spinel magnesium thioindate, (100) face, terminated by a half layer of Mg, with In2S4 beneath, from the bulk band edges
functional: hybrid DFT (HSE06)
surface ionization potential (IP): 7.0 eV

Na3Si3N5 in P-1
functional: DFT (r2SCAN)
formation enthalpy: -1.0 eV/atom